DFT results

Within r2SCAN+rVV10 with HSE06 band edges, CdTe (110) (F-43m)/La2O3 (110) (Ia-3) is found to have a valence band offset ΔEv (positive if lower in the substrate) of 0.89 eV and a conduction band offset ΔEc (positive if lower in the substrate) of -2.73 eV.
Within r2SCAN+rVV10 with HSE06 band edges, OsP2 (010) (Pnnm)/MoSe2 (0001) (P6_3/mmc) is found to have a valence band offset ΔEv (positive if lower in the substrate) of -0.657 eV and a conduction band offset ΔEc (positive if lower in the substrate) of -0.681 eV.
P-4m2 InGaAs2(100) [zincblende (110)] on F-43m InP(110) was studied in HSE06 (remark: not checked against measurements), where its valence band offset ΔEv (positive if lower in the substrate) equals 0.47 eV and its conduction band offset ΔEc (positive if lower in the substrate) equals -0.33 eV.
Within r2SCAN+rVV10 with HSE06 band edges, AcBr3 (10-10) (P6_3/m)/SiO2 (10-10) (P3_221), fit 3 is found to have a valence band offset ΔEv (positive if lower in the substrate) of 2.04 eV and a conduction band offset ΔEc (positive if lower in the substrate) of -0.894 eV.
Within r2SCAN+rVV10 with HSE06 band edges, ZnTe (110) (F-43m)/Ca3WO6 (001) (P2_1/c) is found to have a valence band offset ΔEv (positive if lower in the substrate) of 2.57 eV and a conduction band offset ΔEc (positive if lower in the substrate) of -0.0176 eV.
Fm-3m LiF(100) on Pbam Bi2Al4O9(001) was studied in r2SCAN+rVV10 with HSE06 band edges, where its valence band offset ΔEv (positive if lower in the substrate) equals -3.16 eV and its conduction band offset ΔEc (positive if lower in the substrate) equals 4.83 eV.
Within r2SCAN+rVV10 with HSE06 band edges, I4/mmm Ba2SnO4(001) on F-43m CdTe(100) is found to have a valence band offset ΔEv (positive if lower in the substrate) of -1.70 eV and a conduction band offset ΔEc (positive if lower in the substrate) of 1.43 eV.
Within r2SCAN+rVV10 with dielectric-dependent hybrid r2SCAN band edges, Ga2AsP (112) (P-4m2) [zincblende (110)]/ZnGeP2 (110) (I-42d), fit 3 (remark: not checked against measurements) is found to have a valence band offset ΔEv (positive if lower in the substrate) of 0.18 eV and a conduction band offset ΔEc (positive if lower in the substrate) of 0.15 eV.
Within r2SCAN+rVV10 with HSE06 band edges, LaAsTe (001) (Pnma)/WSe2 (0001) (P6_3/mmc) is found to have a valence band offset ΔEv (positive if lower in the substrate) of 1.04 eV and a conduction band offset ΔEc (positive if lower in the substrate) of 0.0752 eV.
Within HSE06, CdGeAs2 (100) (I-42d)/AlAs (100) (F-43m), fit 2 (remark: not checked against measurements) is found to have a valence band offset ΔEv (positive if lower in the substrate) of 0.57 eV and a conduction band offset ΔEc (positive if lower in the substrate) of -0.96 eV.
KrF2 (112) (I4/mmm)/NaF (100) (Fm-3m) was studied in r2SCAN+rVV10 with HSE06 band edges, where its valence band offset ΔEv (positive if lower in the substrate) equals -1.75 eV and its conduction band offset ΔEc (positive if lower in the substrate) equals -5.95 eV.
CuBr (110) (F-43m)/Ge (110) (Fd-3m) was studied in HSE06 (remark: not checked against measurements), where its valence band offset ΔEv (positive if lower in the substrate) equals -0.97 eV and its conduction band offset ΔEc (positive if lower in the substrate) equals 0.50 eV. Measurements on the interface of Ge with CuBr find a valence band offset of 0.7 eV (Ge's edge is the higher, photoemission) and a conduction band offset of 1.6 eV (in size, photoemission).
Within r2SCAN+rVV10 with HSE06 band edges, AuBr (001) (P4_2/ncm)/GaAs (110) (F-43m) is found to have a valence band offset ΔEv (positive if lower in the substrate) of -0.642 eV and a conduction band offset ΔEc (positive if lower in the substrate) of 0.556 eV.
AgGaTe2 (110) (I-42d)/SrBi2O4 (100) (C2/m) was studied in r2SCAN+rVV10 with HSE06 band edges, where its valence band offset ΔEv (positive if lower in the substrate) equals 2.22 eV and its conduction band offset ΔEc (positive if lower in the substrate) equals -0.26 eV.
MgBe2N2 (10-11) (P-3m1)/BaSiO3 (001) (P2_12_12_1) was studied in r2SCAN+rVV10 with HSE06 band edges, where its valence band offset ΔEv (positive if lower in the substrate) equals 3.07 eV and its conduction band offset ΔEc (positive if lower in the substrate) equals 2.04 eV.
Within r2SCAN+rVV10 with HSE06 band edges, NaBr (100) (Fm-3m)/CuAlTe2 (110) (I-42d), fit 2 is found to have a valence band offset ΔEv (positive if lower in the substrate) of -3.24 eV and a conduction band offset ΔEc (positive if lower in the substrate) of -0.0155 eV.
Within r2SCAN+rVV10 with HSE06 band edges, TlF (100) (Pbcm)/Cs2PbCl6 (100) (Fm-3m) is found to have a valence band offset ΔEv (positive if lower in the substrate) of 0.85 eV and a conduction band offset ΔEc (positive if lower in the substrate) of 1.92 eV.
Within r2SCAN+rVV10 with HSE06 band edges, P-3m1 BaMg2As2(10-11) on Cmc21 Gd3GaO6(110) (remark: 4f levels left out) is found to have a valence band offset ΔEv (positive if lower in the substrate) of 3.08 eV and a conduction band offset ΔEc (positive if lower in the substrate) of -0.68 eV.
MgF2 (110) (P4_2/mnm)/LiAlGe (110) (F-43m) was studied in r2SCAN+rVV10 with HSE06 band edges, where its valence band offset ΔEv (positive if lower in the substrate) equals -7.56 eV and its conduction band offset ΔEc (positive if lower in the substrate) equals 1.75 eV.
Within r2SCAN+rVV10 with HSE06 band edges, BaWO4 (001) (I4_1/a)/Rb2Se3 (010) (Cmc2_1) is found to have a valence band offset ΔEv (positive if lower in the substrate) of -3.89 eV and a conduction band offset ΔEc (positive if lower in the substrate) of 0.78 eV.
SnF4 (001) (I4/mmm)/CdBr2 (0001) (P6_3mc) [4H polytype] was studied in r2SCAN+rVV10 with HSE06 band edges, where its valence band offset ΔEv (positive if lower in the substrate) equals -4.68 eV and its conduction band offset ΔEc (positive if lower in the substrate) equals -3.03 eV.
Fm-3m BaO(100) on P4/nmm SrTiN2(001) was studied in r2SCAN+rVV10 with HSE06 band edges, where its valence band offset ΔEv (positive if lower in the substrate) equals -1.25 eV and its conduction band offset ΔEc (positive if lower in the substrate) equals 0.0632 eV.
ZrO2 (100) (P4_2/nmc)/Cs2P3 (100) (Fmmm) was studied in r2SCAN+rVV10 with HSE06 band edges, where its valence band offset ΔEv (positive if lower in the substrate) equals -3.18 eV and its conduction band offset ΔEc (positive if lower in the substrate) equals 1.12 eV.
Within r2SCAN+rVV10 with HSE06 band edges, NiO (100) (Fm-3m)/Sr3P4 (110) (Fdd2) is found to have a valence band offset ΔEv (positive if lower in the substrate) of -1.53 eV and a conduction band offset ΔEc (positive if lower in the substrate) of 1.60 eV.
GeS (100) (Pnma)/Bi2O3 (010) (P2_1/c) was studied in r2SCAN+rVV10 with HSE06 band edges, where its valence band offset ΔEv (positive if lower in the substrate) equals 1.95 eV.
CdZnTe2 (112) (P-4m2) [zincblende (110)]/Sr2In2O5 (100) (Ima2) was studied in r2SCAN+rVV10 with HSE06 band edges, where its valence band offset ΔEv (positive if lower in the substrate) equals 1.16 eV and its conduction band offset ΔEc (positive if lower in the substrate) equals 0.40 eV.
BN (110) (F-43m)/HfS2 (0001) (P-3m1) was studied in r2SCAN+rVV10 with HSE06 band edges, where its valence band offset ΔEv (positive if lower in the substrate) equals -1.19 eV and its conduction band offset ΔEc (positive if lower in the substrate) equals 2.75 eV.
Within r2SCAN+rVV10 with HSE06 band edges, Cmcm BaPdS2(010) on P21/c SrNb2O6(101) is found to have a valence band offset ΔEv (positive if lower in the substrate) of 3.03 eV and a conduction band offset ΔEc (positive if lower in the substrate) of -0.28 eV.
I-42d ZnSnP2(100) on P-4m2 Ga2AsP(001) [zincblende (100)], fit 4 was studied in r2SCAN+rVV10 (remark: not checked against measurements), where its valence band offset ΔEv (positive if lower in the substrate) equals -0.10 eV and its conduction band offset ΔEc (positive if lower in the substrate) equals -0.20 eV.
InAs (100) (F-43m)/LaOF (100) (P4/nmm) was studied in r2SCAN+rVV10 with HSE06 band edges, where its valence band offset ΔEv (positive if lower in the substrate) equals 3.22 eV and its conduction band offset ΔEc (positive if lower in the substrate) equals -2.88 eV.
Within r2SCAN+rVV10 with HSE06 band edges, HfO2 (101) (P4_2/nmc)/Ba2BiSbO6 (0001) (R-3) is found to have a valence band offset ΔEv (positive if lower in the substrate) of -3.35 eV.
MgF2 (101) (P4_2/mnm)/MnO2 (100) (P4_2/mnm) was studied in r2SCAN+rVV10 with HSE06 band edges, where its valence band offset ΔEv (positive if lower in the substrate) equals -3.11 eV and its conduction band offset ΔEc (positive if lower in the substrate) equals 4.75 eV.